Computed values

[r2SCAN] PdAgAu2Sn6 (P21/c, no. 14): energy above hull = 85 meV/atom, cohesive energy = 3.41 eV/atom, states at Fermi level = 0.39 per eV per atom, unenhanced Sommerfeld coefficient = 9.2 mJ/(mol K²), density = 9.49 g/cm³, formation energy with spin-orbit coupling = -0.076 eV/atom
[r2SCAN] La2Pd2O5 (P42/m, no. 84): vibrational entropy (50 K) = 14.4 J/(mol K), vibrational entropy (100 K) = 54.0 J/(mol K), vibrational entropy (200 K) = 135.0 J/(mol K), vibrational entropy (298 K) = 202.5 J/(mol K), vibrational entropy (600 K) = 342.9 J/(mol K), vibrational entropy (1000 K) = 453.6 J/(mol K)
[r2SCAN] Pd3As2 (Ibam, no. 72): energy above hull = 17 meV/atom, cohesive energy = 3.96 eV/atom, states at Fermi level = 0.38 per eV per atom, unenhanced Sommerfeld coefficient = 4.50 mJ/(mol K²), density = 9.33 g/cm³
[r2SCAN] Zr6O11 (Pmm2, no. 25): isochoric heat capacity (50 K) = 49 J/(mol K), isochoric heat capacity (100 K) = 134 J/(mol K), isochoric heat capacity (200 K) = 258 J/(mol K), isochoric heat capacity (298 K) = 325 J/(mol K), isochoric heat capacity (600 K) = 394 J/(mol K), isochoric heat capacity (1000 K) = 413 J/(mol K)
[a learned potential, harmonic, on a structure that the potential relaxed and DFT didn't] Ba2Sn3O8 (C2/m, no. 12): ratio of the lowest phonon gap's upper edge to its lower (1 if there is no gap) by a learned potential = 1, zero-point energy by a learned potential = 61.6 meV per atom, vibrational entropy at 298 K by a learned potential = 282 J/(mol K)
[r2SCAN] NiPtCuAl (F-43m): energy above hull = 33 meV/atom, cohesive energy = 5.00 eV/atom, states at Fermi level = 0.48 per eV per atom, unenhanced Sommerfeld coefficient = 4.52 mJ/(mol K²), density = 11.31 g/cm³, formation energy with spin-orbit coupling = -0.535 eV/atom
[r2SCAN+U] LiMnPO4 (Cmcm): isochoric heat capacity (50 K) = 13.3 J/(mol K), isochoric heat capacity (100 K) = 46.2 J/(mol K), isochoric heat capacity (200 K) = 93.1 J/(mol K), isochoric heat capacity (298 K) = 119.7 J/(mol K), isochoric heat capacity (600 K) = 154.0 J/(mol K), isochoric heat capacity (1000 K) = 165.9 J/(mol K)
[r2SCAN] Ru2WGa (P4/mmm, no. 123): energy above hull = 25 meV/atom, cohesive energy = 6.06 eV/atom, states at Fermi level = 0.56 per eV per atom, unenhanced Sommerfeld coefficient = 5.28 mJ/(mol K²), density = 13.46 g/cm³, formation energy with spin-orbit coupling = -0.203 eV/atom